Calculations on Au5Pd5La2 (space group Pmmm) with r²SCAN yield an energy of formation of -0.66 eV per atom.